DFT results

With r2SCAN+rVV10, we obtain for Br4Cs2NpO2 in C2/m an electron density-of-states effective mass of 24 m0, an effective DOS N_c (T = 300 K) of 3e+21 cm⁻³, a ΔE to next CB (same spin) of 0.02 eV, a hole density-of-states effective mass of 25 m0, a hole effective density of states (Nv) at 300 K of 3.2e+21 cm⁻³ and a VB1–VB2 splitting in the spin channel of the VBM of 0.17 eV. Calculations on BeCl4Tl2 in P21/m with r2SCAN+rVV10 yield an electron density-of-states effective mass of 0.83 m0, an effective DOS N_c (T = 300 K) of 1.9e+19 cm⁻³, an energy distance from the lowest conduction band to the next of 0.08 eV, an effective hole mass of 1.6 m0, a hole density-of-states effective mass of 3.9 m0 and a hole effective density of states (Nv) at 300 K of 1.9e+20 cm⁻³. With DFT-r2SCAN, we obtain for Na3Np3PaS8 in R-3m an electron density-of-states effective mass of 0.89 m0, an effective DOS N_c (T = 300 K) of 2.1e+19 cm⁻³, a ΔE to next CB (same spin) of 0.10 eV, an absolute energy difference between the majority- and minority-spin conduction band edges of 0.50 eV, an effective hole mass of 23 m0 and a hole density-of-states effective mass of 7.4 m0. With r2SCAN+U, we obtain for InCr(BF4)F2 in P1 an electron density-of-states effective mass of 3.2 m0, an effective DOS N_c (T = 300 K) of 1.4e+20 cm⁻³, a ΔE to next CB (same spin) of 1.28 eV, an absolute energy difference between the majority- and minority-spin conduction band edges of 0.76 eV, an effective hole mass of 7.0 m0 and a hole density-of-states effective mass of 11 m0. Calculations on AgAl11O17 in Ama2 with DFT-r2SCAN yield an electron density-of-states effective mass of 0.71 m0, an effective DOS N_c (T = 300 K) of 1.5e+19 cm⁻³, an energy distance from the lowest conduction band to the next of 0.00 eV, an effective hole mass of 41 m0, a hole density-of-states effective mass of 20 m0 and a hole effective density of states (Nv) at 300 K of 2.2e+21 cm⁻³. Calculations on C5H4NI in Fdd2 with r2SCAN+rVV10 yield an electron density-of-states effective mass of 6.5 m0, an effective DOS N_c (T = 300 K) of 4.2e+20 cm⁻³, an energy distance from the lowest conduction band to the next of 0.20 eV, an effective hole mass of 1.6 m0, a hole density-of-states effective mass of 5.9 m0 and a hole effective density of states (Nv) at 300 K of 3.6e+20 cm⁻³. Calculations on MgS4TiY in Imma with DFT-r2SCAN yield an electron density-of-states effective mass of 0.74 m0, an effective DOS N_c (T = 300 K) of 1.6e+19 cm⁻³, a ΔE to next CB (same spin) of 0.09 eV, an effective hole mass of 4.2 m0, a hole density-of-states effective mass of 5.7 m0 and a hole effective density of states (Nv) at 300 K of 3.4e+20 cm⁻³. Calculations on AuRb3Si4 in Pmmn with DFT-r2SCAN yield an electron density-of-states effective mass of 1.0 m0, an effective DOS N_c (T = 300 K) of 2.5e+19 cm⁻³, an energy distance from the lowest conduction band to the next of 0.00 eV, an effective hole mass of 0.55 m0, a hole density-of-states effective mass of 3.2 m0 and a hole effective density of states (Nv) at 300 K of 1.5e+20 cm⁻³.